LaOF(100)/SrTiO3(110) heterostructure, lattice match 3
functional: r2SCAN+rVV10 with HSE06 band edges
valence-band edge of the film above that of the substrate: 0.331 eV
conduction-band edge of the film above that of the substrate: 3.39 eV

PbTe(100)/AlP(110) heterostructure
functional: r2SCAN+rVV10 with HSE06 band edges
valence-band edge of the film above that of the substrate: 0.702 eV
conduction-band edge of the film above that of the substrate: -1.18 eV

rhombohedral InSe(0001)/BeSe(110) heterostructure
functional: r2SCAN+rVV10 with HSE06 band edges
valence-band edge of the film above that of the substrate: 0.673 eV
conduction-band edge of the film above that of the substrate: -1.54 eV

Pnnm RuP2(101) on Fm-3m LiI(100)
functional: r2SCAN+rVV10 with HSE06 band edges
valence-band edge of the film above that of the substrate: 1.59 eV
conduction-band edge of the film above that of the substrate: -2.33 eV

SiO2(001) [P41212]/cubic C(100) heterostructure
functional: r2SCAN+rVV10 with HSE06 band edges
valence-band edge of the film above that of the substrate: -2.91 eV
conduction-band edge of the film above that of the substrate: -0.662 eV

C2/c ZnSiO3(100) on I41/amd NbBO4(110), fit 2
functional: r2SCAN+rVV10 with HSE06 band edges
valence-band edge of the film above that of the substrate: 2.86 eV
conduction-band edge of the film above that of the substrate: 4.11 eV

P4mm BaTiO3(110) on P21/c LaTaO4(100)
functional: r2SCAN+rVV10 with HSE06 band edges
valence-band edge of the film above that of the substrate: 0.358 eV
conduction-band edge of the film above that of the substrate: -1.36 eV

NaBr(100)/AuI(001) heterostructure
functional: r2SCAN+rVV10 with HSE06 band edges
valence-band edge of the film above that of the substrate: -1.66 eV
conduction-band edge of the film above that of the substrate: 1.57 eV

Fd-3m MgSc2S4(110) on R3m GeTe(11-20)
functional: r2SCAN+rVV10 with HSE06 band edges
valence-band edge of the film above that of the substrate: -1.85 eV
conduction-band edge of the film above that of the substrate: 0.0506 eV

LiF(100)/TiP2S6(100) heterostructure
functional: r2SCAN+rVV10 with HSE06 band edges
valence-band edge of the film above that of the substrate: -2.32 eV
conduction-band edge of the film above that of the substrate: 7.20 eV

cubic CdSe(110)/AlInAs2(112) [zincblende (110)] heterostructure, lattice match 2
functional: hybrid DFT (HSE06)
remark: not checked against measurements
valence-band edge of the film above that of the substrate: -0.83 eV
conduction-band edge of the film above that of the substrate: -0.86 eV